DFT results

Na2Pb3NpS6 in No. 12 was studied in r²SCAN+rVV10, where its magnitude of the Np spin magnetic moment with spin-orbit coupling equals 2.80 μ_B.

Within r²SCAN, Rh2PdSn in No. 225 is found to have a magnitude of the Rh spin magnetic moment with spin-orbit coupling of 0.29 μ_B, a magnitude of the Pd spin magnetic moment with spin-orbit coupling of 0.14 μ_B and a net spin moment with SOC of 0.67 μB per formula unit.

Within r²SCAN+rVV10, Cs3RbNp2Se6 in No. 12 is found to have a magnitude of the Np spin magnetic moment with spin-orbit coupling of 2.83 μ_B.

CuZrI6 in No. 5 was studied in r²SCAN+U+rVV10, where its magnitude of the Cu spin magnetic moment with spin-orbit coupling equals 0.24 μ_B.

Within r²SCAN, Li3Ag2NpS6 in No. 12 is found to have a magnitude of the Np spin magnetic moment with spin-orbit coupling of 1.64 μ_B and a magnitude of the S spin magnetic moment with spin-orbit coupling of 0.14 μ_B.

Sc6NiBi2 in No. 189 was studied in r²SCAN, where its magnitude of the Ni spin magnetic moment with spin-orbit coupling equals 0.30 μ_B and its net spin moment with SOC equals 4.32 μB per formula unit.

Within r²SCAN+U, BaSnVF6 in P1 is found to have a magnitude of the V spin magnetic moment with spin-orbit coupling of 2.21 μ_B and a net spin moment with SOC of 3.00 μB per formula unit.

Within r²SCAN, Fe3NiPt6 in P21/m is found to have a magnitude of the Ni spin magnetic moment with spin-orbit coupling of 0.95 μ_B, a magnitude of the Pt spin magnetic moment with spin-orbit coupling of 0.43 μ_B and a net spin moment with SOC of 13.22 μB per formula unit.